Simulation summary

Within DFT-r2SCAN, LaYMgZn in P4mm is found to have an electric field gradient (EFG) V$_{zz}$ at lanthanum nuclei of -7.04 ×10²¹ V/m², an asymmetry parameter of the electric field gradient at La of 0.00, an absolute value of the nuclear quadrupole coupling constant of lanthanum of 35.1 MHz, a highest nuclear quadrupole resonance frequency of lanthanum of 7.51 MHz, an electric field gradient (EFG) V$_{zz}$ at yttrium nuclei of 2.74 ×10²¹ V/m² and an asymmetry parameter of the electric field gradient at Y of 0.00. Within DFT-r2SCAN, Sr3In4Ge2 in C2/m is found to have an electric field gradient (EFG) V$_{zz}$ at germanium nuclei of -11.7 ×10²¹ V/m², an asymmetry parameter of the electric field gradient at Ge of 0.32, an absolute value of the nuclear quadrupole coupling constant of germanium of 55.3 MHz and a highest nuclear quadrupole resonance frequency of germanium of 9.14 MHz. Zr$_2$Au$_3$Al$_4$ intermetallic in Cmce was studied in DFT-r2SCAN, where its electric field gradient (EFG) V$_{zz}$ at zirconium nuclei equals 8.04 ×10²¹ V/m², its asymmetry parameter of the electric field gradient at Zr equals 0.77, its absolute value of the nuclear quadrupole coupling constant of zirconium equals 34.2 MHz and its highest nuclear quadrupole resonance frequency of zirconium equals 9.40 MHz. Pd$_6$ZnAl intermetallic in P4/mmm was studied in DFT-r2SCAN, where its electric field gradient (EFG) V$_{zz}$ at zinc nuclei equals 0.47 ×10²¹ V/m², its asymmetry parameter of the electric field gradient at Zn equals 0.00, its absolute value of the nuclear quadrupole coupling constant of zinc equals 1.38 MHz, its highest nuclear quadrupole resonance frequency of zinc equals 0.415 MHz, its electric field gradient (EFG) V$_{zz}$ at aluminum nuclei equals -0.23 ×10²¹ V/m² and its asymmetry parameter of the electric field gradient at Al equals 0.00.